With vdW-DF-cx, we obtain for O$_{3}$S$_{3}$ScSr$_{2}$W in Cm (remark: doubtful: a missing or small moment may come from starting with too little spin, or none) a calculated electronic band gap of 0.0 eV.
Calculations on Na$_{2}$SiTe$_{4}$Zn in I$\bar{4}$2m with r2SCAN+rVV10 shifted to the HSE06 gap yield an ordinary-ray index of refraction at a wavelength of 589 nm of 3.04 and a refractive index along the c axis at 589 nm of 3.48.
Calculations on C$_{2}$InSnTa$_{4}$ in P$\bar{6}$m2 with HSE06 hybrid DFT yield a mean atomic volume of 16 Å^3/atom.
With r2SCAN+rVV10, we obtain for MgSnAsP in Cc (at 300 K) a frequency at 50% cumulative lattice thermal conductivity for 100 nm grains of 56 cm-1 and a frequency at 90% cumulative lattice thermal conductivity for 100 nm grains of 148 cm-1.
Calculations on MgNa$_{2}$O$_{4}$Si in Pna2$_{1}$ with r2SCAN meta-GGA yield a phonon free energy at 50 K of 75 meV per atom, a phonon free energy at 100 K of 74 meV per atom, a phonon free energy at 200 K of 65 meV per atom, a phonon free energy at 298 K of 50 meV per atom, a phonon free energy at 600 K of -33 meV per atom and a phonon free energy at 1000 K of -196 meV per atom.
Calculations on ordered HfVGe$_{0.5}$Si$_{0.5}$ in P4mm with r2SCAN meta-GGA yield a N_5d(E$_{F}$) of Hf in states/(eV·Hf atom) of 0.35, a N_3d(E$_{F}$) of V in states/(eV·V atom) of 0.68, a N_4s(E$_{F}$) of Ge in states/(eV·Ge atom) of 0.003, a N_4p(E$_{F}$) of Ge in states/(eV·Ge atom) of 0.040 and a N_3p(E$_{F}$) of Si in states/(eV·Si atom) of 0.034.
Calculations on Cs$_{4}$F$_{12}$Mn$_{2}$Pd in I4$_{1}$/amd with r2SCAN+U yield a Cs root mean square displacement (1D RMSD) at 298 K of 0.140 Å, a Mn root mean square displacement (1D RMSD) at 298 K of 0.117 Å, a Pd root mean square displacement (1D RMSD) at 298 K of 0.101 Å and a F root mean square displacement (1D RMSD) at 298 K of 0.149 Å.
Calculations on single-layer ZrSe$_{3}$ supported on Os(0001) with r2SCAN+rVV10 with HSE06 band edges (remark: the sheet didn't stay whole; this method failed a lab check: a barrier's change between two contacts, against spectra) yield an E$_{c}$ − E$_{F}$ at the interface of 0.121 eV and an E$_{F}$ − E$_{v}$ at the interface of 1.10 eV.
Calculations on the Bi$_{2}$Te$_{3}$/SnS$_{2}$ vdW heterojunction with r2SCAN+rVV10 yield an interfacial binding energy (E$_{b}$) of 13.15 meV Å⁻² and a separation between the two sheets of 3.417 Å.
Calculations on LaPd8Pt4 in I4/mmm with r2SCAN meta-GGA yield an intensity reflection coefficient at 450 nm of 58 %, an intensity reflection coefficient at 550 nm of 58 %, an intensity reflection coefficient at 633 nm of 62 % and an intensity reflection coefficient at 650 nm of 62 %.
With r2SCAN meta-GGA, we obtain for amorphous FeTiB (atomic ratio Fe:Ti:B = 72:9:19) (remark: a learned potential made the glass) a density of 7.020 g/cc, a mean coordination number (MCN) of 12.215, a bond length (mean) of 2.505 Å and a formation energy of -0.022 eV per atom.
With HSE06 hybrid DFT, we obtain for AuPd$_{3}$Sc$_{4}$ in Pm a mean atomic volume of 19 Å^3/atom.
Calculations on Sc$_{3}$Zr$_{13}$ in Amm2 with r2SCAN meta-GGA yield a number of 3d electrons per scandium atom in filled states of 1.8, a Sc 3d-band center vs. E$_{F}$ (occupied states) of -1.06 eV, a number of 4d electrons per zirconium atom in filled states of 3.1 and a Zr 4d-band center vs. E$_{F}$ (occupied states) of -1.37 eV.
Calculations on F$_{2}$GaO$_{6}$ScSe$_{2}$ in Pm with OFR2 yield an electron band mass of 0.71 mₑ.
With HSE06+SOC, we obtain for conduction electrons in La$_{3}$NS$_{3}$ in Pnma a Seebeck coefficient α for a doping density of 1e+18/cm³ at 600 K of -515 uV/K, a Seebeck coefficient α for a doping density of 1e+19/cm³ at 600 K of -319 uV/K and a Seebeck coefficient α for a doping density of 1e+20/cm³ at 600 K of -142 uV/K.
With r2SCAN+U, we obtain for F$_{12}$Mn$_{3}$SrTl$_{4}$ in Im$\bar{3}$m an energy offset ΔE to the next same-spin valence band of 0.00 eV.